First-principles data

formula; space group; case; functional; remark; result
YCu5S4; Immm, orthorhombic; -; r2SCAN; -; "field gradient Vzz (Y) -1.81 ×10²¹ V/m²; field gradient's asymmetry (Y) 0.16"
Rb2Cr2NpS6; C2/m; -; r2SCAN; -; "mean Bader charge (Rb) 0.82 e; mean Bader charge (Cr) 1.41 e; mean Bader charge (Np) 2.01 e; mean Bader charge (S) -1.08 e"
Ag3SbS4; I-42m, tetragonal; -; r2SCAN; -; mean electron mass 0.14 m_e
Tl5BrCl4; R-3m, rhombohedral; -; r²SCAN+rVV10; -; "hole mass (in the ab plane) 0.47 m_e; hole mass (along c) 0.49 m_e"
Sr3Cu2In4; C2/m, monoclinic; -; r2SCAN; -; "wavelength (dip in reflectance) 410 nm; reflectance (dip in reflectance) 42 %"
Fe5Si; P-3m1, trigonal; -; PBEsol; -; "electron phonon coupling lambda (carriers by spin, minority) 0.42; transport electron phonon coupling (carriers by spin, minority) 0.43"
Ba2Cu2P2Te2O13; C2/c, monoclinic; -; r²SCAN+U; -; "mean Bader basin volume (Ba) 23.6 Å³; mean Bader basin volume (Cu) 10.7 Å³; mean Bader basin volume (P) 2.8 Å³; mean Bader basin volume (Te) 16.4 Å³; mean Bader basin volume (O) 14.4 Å³"
CsSrInBr6; P312; -; r²SCAN+rVV10 shifted to the HSE06 gap; -; "refractive index at long wavelengths 1.71; electronic permittivity 2.94; refractive index at 589 nm 1.75; birefringence at long wavelengths 0.011; birefringence at 589 nm 0.013; Abbe number 27"
CsTlCuCl6; C2, monoclinic; -; r²SCAN+U+rVV10; -; "energy above hull 51 meV/atom; density 3.59 g/cm³; formation energy with spin-orbit coupling -1.134 eV/atom"
PaSnN; P4/nmm, tetragonal; -; r2SCAN; -; "permittivity at 633 nm (ε1) 5.5; permittivity at 633 nm (ε2) 23"
cubic antiperovskite Ca3GeO; Pm-3m; As on Ge's site, in the growth that favours it most; r²SCAN with HSE06 band edges; further charges may be stable; "formation energy with Fermi level at valence band top (charge +1) 0.12 eV; formation energy with Fermi level at valence band top (charge 0) 0.61 eV"
Sc6CSe3S2; C2/m; -; r2SCAN; -; "elastic constant (C44) 73.2 GPa; elastic constant (C55) 75.4 GPa; elastic constant (C66) 67.1 GPa; elastic constant (C15) -15.3 GPa; elastic constant (C25) 14.9 GPa; elastic constant (C35) 0.6 GPa"
Ba5Au6; Cmmm, orthorhombic; -; r2SCAN; -; "electrons per atom (filled shells, Ba 5p) 6.0; band centre from the Fermi level (filled shells, Ba 5p) -14.24 eV; electrons per atom (filled shells, Au 5d) 9.8; band centre from the Fermi level (filled shells, Au 5d) -4.55 eV"
Fm-3m Pt(100) on P63/mmc Ru2B3(10-11), fit 2; -; -; r²SCAN+rVV10; -; "work of separation 4.97 J/m²; shortest distance across 2.03 Å; contact potential 0.510 eV"
CeNpN3; Pnma, orthorhombic; -; r2SCAN; -; "mean Bader charge (Ce) 1.99 e; mean Bader charge (Np) 2.32 e; mean Bader charge (N) -1.44 e"
La5Y2In4; P2/m, monoclinic; -; r2SCAN; -; "nearest neighbours (Y–In) 3.18 Å; nearest neighbours (La–Y) 3.38 Å; nearest neighbours (La–In) 3.41 Å"
Zr2CN; C2/c; -; r2SCAN; -; "width of hyperbolic range 0.00 eV; mean interband ε2 from 800 to 2500 nm 9.8"
B2 LiAg; -; (110) facet; r2SCAN; -; surface energy 0.70 J/m2
CuPS; Pnma, orthorhombic; -; the study of doping limits (r²SCAN, against HSE06's band edges); -; "n-type doping limit below the conduction-band bottom -0.19 eV; p-type doping limit above the valence-band top -1.56 eV; lower doping limit -1.56 eV"
TlNdS2; R-3m, rhombohedral; V(S) center, under the most favorable growth conditions for the defect; r²SCAN+rVV10 with HSE06 band edges; -; "formation energy with Fermi level at valence band top (charge +2) 0.68 eV; formation energy with Fermi level at valence band top (charge +1) 1.63 eV; formation energy with Fermi level at valence band top (charge 0) 2.97 eV"
Be2Ge2As3P; C2; Al on Ge's site; HSE06; -; "transition level above valence band (0/-1) 0.04 eV; transition level below conduction band (0/-1) 1.29 eV"
Ba2GeAs2; P21/c; Si on As's site, site 4e at 0.24 0.1 0.67, in the growth that favours it most; r²SCAN+rVV10 with HSE06 band edges; -; formation energy with Fermi level at valence band top (charge -1) 1.85 eV
Sc2Ru3Cu; R-3m, rhombohedral; -; r2SCAN; -; "mean Bader charge (Sc) 1.56 e; mean Bader charge (Ru) -0.91 e; mean Bader charge (Cu) -0.41 e"
tetragonal Cu2S(100)/cubic CdTe(110) heterointerface; -; -; r²SCAN+rVV10 with HSE06 band edges; -; "valence offset (film less substrate) -0.0270 eV; conduction offset (film less substrate) -0.00133 eV"